Computed values

- Gd$_{2}$ZrO$_{5}$ (space group Cmcm), 155Gd Mössbauer spectrum: DFT-r2SCAN Gd isomer shift relative to the SmPd$_{3}$ source 0.49 mm/s, gadolinium nuclear quadrupole coupling e²Qq 5.38 mm/s, V$_{zz}$ at the Gd nucleus 12.2 ×10²¹ V/m², EFG asymmetry parameter η at the Gd site 0.67